At the r2SCAN+U+rVV10 level, In2VBr5 (Fmm2) shows an average Bader charge of In of 0.75 e, an average Bader charge of V of 1.58 e and an average Bader charge of Br of -0.62 e.
At the r²SCAN level, ordered Hf0.5Zr0.5N (R-3m) shows a volume of 11.8 Å3/atom.
According to r2SCAN+U, Li2Mg3MnO6 (C2/m) has a hole mass mh at 3 degrees from [101] of 1.1 mₑ and a hole mass mh at 2 degrees from [10−1] of 5.9 mₑ.
According to r2SCAN+U, Sr2YMnO5 (Cmcm) has a calculated smallest direct gap of 1.30 eV.
According to r²SCAN, LaRhPdSnAs (P4/nmm) has a volume of 20.9 Å3/atom.
According to r²SCAN, Y2IrZn (Amm2) has a Fermi-level DOS projected onto Y 4d orbitals (per eV per Y atom) of 0.86, a Fermi-level DOS projected onto Ir 5d orbitals (per eV per Ir atom) of 0.22 and a Fermi-level DOS projected onto Zn 3d orbitals (per eV per Zn atom) of 0.013.
According to HSE, MoPt4Ni4 (I4/mmm) has a formation energy per atom of -0.02 eV atom⁻¹.
At the r2SCAN+rVV10 level, Zr2GeSiTe2 (P-4m2) shows a density of states at the Fermi energy including spin-orbit interaction of 0.20 per eV per atom.
At the r²SCAN level, Li2GdScNb20O32 (P1) shows a mass per unit volume of 5.90 g/cm3, a formation energy with respect to competing phases of 107 meV per atom and an energy of cohesion of 6.68 eV atom⁻¹.
According to r2SCAN+rVV10, C17H16ClN3O2 (P-1) has a hole mass mh at 4 degrees from [01−1] of 4.1 mₑ and a hole effective mass at 6° from the a axis of 9.9 mₑ.
At the r2SCAN+rVV10 level, orthorhombic Ca2Si(100) with a tetragonal ZrS(001) overlayer shows a closest atomic contact across the interface of 2.70 Å and a potential step due to the interface dipole of 0.855 eV.
At the r²SCAN level, Ba2LaPt4Sn3 (P-4m2) shows a spectral reflectance R(λ) at 450 nm of 35 %, a spectral reflectance R(λ) at 550 nm of 42 %, a spectral reflectance R(λ) at 633 nm of 53 % and a spectral reflectance R(λ) at 650 nm of 54 %.
At the r2SCAN+rVV10 level, Sr3As4 (Fdd2) shows a mass per unit volume of 4.72 g/cm3, a formation energy with respect to competing phases of -11 meV per atom and an energy of cohesion of 3.75 eV atom⁻¹.
According to HSE, Se substituting for Br in a sheet of LaBrI2 (1 in 8) has an a of 4.375 Å, a lattice constant b of 9.950 Å, a vertical distance between the top and bottom atoms of 4.183 Å, an average distance from the impurity site to the 2 nearest atoms of 2.967 Å and an areal strain based on area per atom of -0.311 %.
According to r2SCAN with HSE06 band edges, Sb substituting for Ge in BaGa2Ge2O8 (P21/c) (Wyck. 4e, frac. coords [0.44, 0.7, 0.07]) has a no. of unpaired e⁻ (charge +1) of 0.00, a no. of unpaired e⁻ (charge 0) of 1 and a no. of unpaired e⁻ (charge -1) of 0.00.
At the r²SCAN level, Ba2UO3N (Immm) shows an unsigned on-site spin magnetic moment (U, w/ SOC) of 0.87 Bohr magnetons.
At the r²SCAN level, In2O3 (Pbca) shows a C44 of 77.3 GPa, a C55 of 80.1 GPa and a C66 of 61.9 GPa.
At the r2SCAN+rVV10 level, CuCo2P2N5 (Cmc21) shows a spin-phonon frequency shift Δω at Γ of 27 cm-1 and a lowest q = 0 optical vibrational frequency among the two magnetically ordered states of 90 cm-1.
At the HSE level, a (0001)-oriented surface of MgHfO3 (R-3) (terminated by Mg over 3 O, from the bulk band edges) shows a surface ionization energy of 6.78 eV.
At the r2SCAN+rVV10 level, R-3m KLaO2(0001) on P63/m Si3N4(0001) shows a work of interfacial separation of 1.52 J/m2, a closest atomic contact across the interface of 1.63 Å and a potential step due to the interface dipole of -5.02 eV.
According to r²SCAN, Co2RhSi (P-3m1) has a formation energy per atom of -0.39 eV atom⁻¹.
According to r2SCAN+rVV10, InI (Cmcm) has a bulk modulus of 19 GPa.
According to r²SCAN, ScAg5 (C2/m) has a volume of 17.8 Å3/atom.
At the r²SCAN level, La2AuGe3 (Imm2) shows a shear modulus of elasticity of 40 GPa.
At the r²SCAN level, Sr2MgCu4Sn3 (P-4m2) shows a 3d-projected electron count per Cu site in the occupied bands of 9.8, a DOS-weighted average of E − EF over occupied Cu 3d states of -3.14 eV, a 5s-projected electron count per Sn site in the occupied bands of 1.6, a DOS-weighted average of E − EF over occupied Sn 5s states of -7.50 eV, a 5p-projected electron count per Sn site in the occupied bands of 3.7 and a DOS-weighted average of E − EF over occupied Sn 5p states of -2.47 eV.
According to r²SCAN, NiRuSe4 (P21/c) has a one-dimensional r.m.s. amplitude of vibration of nickel atoms at 298 K of 0.079 Å, a one-dimensional r.m.s. amplitude of vibration of ruthenium atoms at 298 K of 0.057 Å and a one-dimensional r.m.s. amplitude of vibration of selenium atoms at 298 K of 0.066 Å.
According to r2SCAN+rVV10, Sr2InGeSe5 (Cmc21) has a bulk modulus of 44 GPa.
According to r2SCAN+rVV10 with HSE06 band edges, Fm-3m BaS(100) on P63/mmc MoTe2(0001) has a valence band offset ΔEv (positive if lower in MoTe2) of -0.02 eV and a conduction band offset ΔEc (positive if lower in MoTe2) of 1.83 eV.
At the r2SCAN+U level, La2CuFeO6 (C2/m) shows a hole mass 3° off the c-axis of 0.32 mₑ, a hole mass along the b-axis of 0.38 mₑ and a hole effective mass at 3° from the normal to the bc plane of 8.7 mₑ.
According to SevenNet-l3i5+D3(BJ) (machine-learned potential), KRbIn2As2O (Cm) has a formation energy per atom of -0.73 eV atom⁻¹.
According to r2SCAN+rVV10, Bi5Al3Br12 (R-3c) has a Pugh's ratio B/G of 3.56, a longitudinal speed of sound of 2.25 km/s, a shear sound velocity of 1.02 km/s, an average speed of sound of 1.15 km/s, a Debye temp. of 106 K and a κph,min of 0.23 W/(m K).
At the r²SCAN level, Sc4IrTe (Pnma) shows a nearest-neighbour Sc–Ir distance of 2.69 Å and a nearest-neighbour Sc–Te distance of 2.98 Å.